TlSe-type InGaSe2 (I4/mcm) by DFT-PBEsol → conventional cell volume (16 atoms) 392.6 Å³, volume per atom 24.54 Å³